Calculated properties

TlPrTe2 in R-3m by PBE (remark: 4f moments left out) -> net magnetic moment 0.00 μB/formula unit